Within r2SCAN+rVV10, HAsO2 (metaarsenious acid) (Pna21) is found to have a net moment of 0.00 μB/atom.
Ca3AsCl3 (Pm-3m) was studied in DFT (r2SCAN), where its net moment equals 0.00 μB/atom.
PuAg2K2Se4 (C2/m) was studied in r2SCAN+rVV10, where its net moment equals 0.00 μB/atom.
BiNbO4 (bismuth orthoniobate) (Cc) was studied in r2SCANh, where its net moment equals 0.00 μB/atom.
Within r2SCAN+rVV10, RhNi2Se6 (C2/m) is found to have a net moment of 0.00 μB/atom.
Within r2SCAN+rVV10, Ti3N2 (R-3c) is found to have a net moment of 0.00 μB/atom.
Within r2SCAN+U, NiGeO3 (Pbca) is found to have a net moment of 0.00 μB/atom.
VSnHf2O8 (Cmm2) was studied in WC, where its net moment equals 0.08 μB/atom.
Mo3N4 (Cmc21) was studied in DFT (r2SCAN), where its net moment equals 0.00 μB/atom.
FeTaO4 (iron orthotantalate) (C2/m) was studied in r2SCAN+U, where its net moment equals 0.00 μB/atom.
Within HSE06+D3, Er2TeS2 (Immm) (remark: 4f moments left out) is found to have a net moment of 0.00 μB/atom.
Within r2SCAN+rVV10, CuCl2 (copper dichloride) (Pnma) is found to have a net moment of 0.00 μB/atom.
In2CrO3 (Pm) was studied in r2SCAN+U, where its net moment equals 0.00 μB/atom.
Within r2SCAN+rVV10, InSbO4 (indium antimonate) (I41md) is found to have a net moment of 0.00 μB/atom.
Pt7Y5Se2 (I4/mmm) was studied in DFT (r2SCAN), where its net moment equals 0.00 μB/atom.
LaNi4Si (Cmmm) was studied in DFT (r2SCAN), where its net moment equals 0.00 μB/atom.
Within hybrid DFT (HSE06), double perovskite CoFeLa2O6 (R-3) (-2.25% uniaxial deformation along [0001], cell otherwise fixed) is found to have a net moment of 0.50 μB/atom.
Within DFT (PBEsol), Pt2Co3 (P-3m1) (remark: doubtful) is found to have a net moment of 1.08 μB/atom.
Within DFT (r2SCAN), CuLi2F6 (Pnnm) is found to have a net moment of 0.00 μB/atom.
Within rev-vdW-DF2, Ho2CF2 (P-3m1) (remark: 4f moments left out) is found to have a net moment of 0.00 μB/atom.
Within DFT (PBEsol), C15 Rh2Eu ((001) plane strained biaxially by -1.2%) is found to have a net moment of 2.11 μB/atom.
CuCa16Si7O32 (P1) was studied in DFT (r2SCAN) (remark: the magnetic order is undecided), where its net moment equals 0.05 μB/atom.
Ni3CoSi2 (Ibam) was studied in DFT (r2SCAN), where its net moment equals 0.00 μB/atom.
Within r2SCAN+rVV10, TiHfCrO7 (P2/c) is found to have a net moment of 0.00 μB/atom.